Within r²SCAN+D4, Sb3AsTe2 in P-3m1, trigonal is found to have an average volume per atom of 30.3 Å³ per atom.
Within r2SCAN, EuY(BO3)2 in R-3, rhombohedral is found to have a shortest B–O bond length of 1.38 Å, a shortest Y–O bond length of 2.28 Å and a shortest Eu–O bond length of 2.35 Å.
Within r2SCAN, Ca2Pd3O8 in C2/m is found to have a calculated derivative of the smallest direct gap with respect to ln V of -1.05 eV and a bulk modulus of 127 GPa.
Within r2SCAN, neutral Va_Ge (site 3 of 6) in Ge11C in C2, monoclinic (Ge-rich limit, 24-atom supercell) is found to have a ΔE_f of 0.83 eV.
Within SevenNet-0 (machine-learned potential), Ti7GaN2 in Fm-3m, cubic is found to have a minimum optical phonon frequency ω_min at the Γ point (imaginary modes negative) of 54.40 cm⁻¹.
Within r2SCAN, NaEuPd4 in F-43m, cubic is found to have an absorption cross section per particle volume (C_abs/V) for a small sphere immersed in water, 400 to 700 nm of 22 μm²/μm³ and an absorption cross section per particle volume (C_abs/V) for a small sphere immersed in water, 700 to 1350 nm of 5.0 μm²/μm³.
Ba3Pd2In9 in Immm, orthorhombic was studied in r2SCAN, where its Fermi-level density of states equals 0.42 per eV per atom.
SrGe(BO3)2 in R-3, rhombohedral was studied in r2SCAN, where its Fröhlich α (holes) equals 7.42 and its average ħω_LO equals 64 meV.
BaMg2Zn in R3m, rhombohedral was studied in PBEsol, where its room-temperature resistivity equals 63.2 μΩ-cm.
Within r2SCAN, MgPd6In5 in Cmmm is found to have a L* of 72, a CIE 1976 a* coordinate of 18, a CIELAB b* (+ yellow, − blue) of 9 and a CIELAB chroma of 20.
a-Sb0.05Te0.05Se0.9 was studied in r²SCAN with HSE06's shift (remark: a learned potential made the glass; this method failed a lab check: Tauc gap, between like materials), where its calculated E_Tauc equals 1.241 eV.
Within r2SCAN, TbFe6Sn6 in Cmcm, orthorhombic (remark: 4f levels left out) is found to have a calculated band gap of 0.00 eV.